Calculated properties

B₂MgO₄ (space group Cccm, orthorhombic)
functional: HSE
unit cell volume: 228.7 Å³
number of formula units Z: 4

Ag₂PbS₂ (space group P-3m1, trigonal)
functional: r²SCAN
unit cell volume (Z = 1): 111.3 Å³

C11H12ClNO4 (space group P-1)
functional: r²SCAN+rVV10
unit cell volume: 537.1 Å³
number of formula units Z: 2

Li2CuSi (space group F-43m)
functional: r²SCAN
unit cell volume: 195.5 Å³
number of formula units Z: 4

In₂PdSc (space group P4/mmm, tetragonal)
functional: PET-MAD-S 1.6 (machine-learned potential)
unit cell volume (Z = 1): 79.16 Å³
volume per atom: 19.79 Å³

K4(S4)(SH)2 (space group P1)
functional: r²SCAN+rVV10
unit cell volume (12 atoms): 317.2 Å³
volume per atom: 26.43 Å³

AuBi₂Ni (space group P-3m1, trigonal)
functional: r²SCAN
unit cell volume (Z = 1): 89.84 Å³

Ca₂GeP₄Sn (space group I-4, tetragonal)
functional: PET-MAD-S 1.6 (machine-learned potential)
unit cell volume: 400.9 Å³
number of formula units Z: 2

Al₂C₂TaZr₃ (space group P3m1, trigonal)
functional: r²SCAN
unit cell volume: 131.8 Å³
number of atoms in the cell: 8
volume per atom: 16.48 Å³

beta-Mg₂O₇P₂
functional: r²SCAN
unit cell volume (Z = 2): 234.5 Å³

half-Heusler PdSbSc
functional: GGA-PBEsol
unit cell volume: 248.8 Å³
number of atoms in the cell: 12

CaHf₁₅O₃₁ (space group P1, triclinic)
functional: r²SCAN
unit cell volume (47 atoms): 559.8 Å³

Tl2Te (space group C2/c)
functional: rev-vdW-DF2
unit cell volume: 4462 Å³
number of atoms in the cell: 132

Nb₄Ta₃ (space group I4/mmm, tetragonal)
functional: r²SCAN
unit cell volume: 252.6 Å³
number of formula units Z: 2

Co₂Hf₂Sc (space group P4/mbm, tetragonal)
functional: r²SCAN
unit cell volume: 172.5 Å³
number of atoms in the cell: 10

AlTa₂V₃ (space group P4/mmm, tetragonal)
functional: GGA-PBEsol
unit cell volume: 89.63 Å³
number of atoms in the cell: 6

Cl₆MgMnPb (space group P-31c, trigonal)
functional: r²SCAN+U+rVV10
unit cell volume (Z = 2): 451.3 Å³

ordered Ge₀.₂₅Si₀.₇₅C (space group Pm, monoclinic)
functional: GGA-PBEsol
unit cell volume (8 atoms): 116.9 Å³

RbVI3 (space group P63/mmc)
functional: r²SCAN
unit cell volume (Z = 2): 386.9 Å³
volume per atom: 38.69 Å³

As₄CdGe₂Mg (space group P1, triclinic)
functional: HSE
unit cell volume (24 atoms): 599.9 Å³
volume per atom: 25.00 Å³

Br₆HfTl₂ (space group C2/m, monoclinic)
functional: GAM
unit cell volume: 654.4 Å³
number of atoms in the cell: 18
volume per atom: 36.36 Å³

AsIW (space group P-6m2, hexagonal)
functional: DFT-LDA
unit cell volume: 124.3 Å³
number of atoms in the cell: 6

AlCl₆Ir (space group C2/c, monoclinic)
functional: r²SCAN+rVV10
unit cell volume (32 atoms): 838.1 Å³

O₃PbTi (space group Pbam, orthorhombic)
functional: r²SCANh
unit cell volume (Z = 4): 244.4 Å³

FeGaNi₆ (space group P4/mmm, tetragonal)
functional: GGA-PBEsol
unit cell volume (8 atoms): 86.18 Å³

BaO₆SrZr₂ (space group Amm2, orthorhombic)
functional: SevenNet-l3i5+D3(BJ) (machine-learned potential)
unit cell volume: 297.3 Å³
number of atoms in the cell: 20

Br₆Cs₂NaV (space group Fm-3m, cubic)
functional: r²SCAN+U+rVV10
unit cell volume (40 atoms): 1270 Å³

Dy₂KRbS₄ (space group C2/m, monoclinic)
functional: SevenNet-0 (machine-learned potential)
unit cell volume: 432.6 Å³
number of atoms in the cell: 16

BeFH (space group P3₂, trigonal)
functional: r²SCAN+rVV10
unit cell volume (Z = 3): 83.43 Å³

B₂ReTi₂ (space group P4/mbm, tetragonal)
functional: rev-vdW-DF2
unit cell volume: 111.0 Å³
number of atoms in the cell: 10

O₄ScTa (space group P-4m2, tetragonal)
functional: r²SCAN
unit cell volume (6 atoms): 63.08 Å³

Sb₂Sc₃Se (space group P-3m1, trigonal)
functional: TM
unit cell volume (6 atoms): 138.9 Å³
volume per atom: 23.15 Å³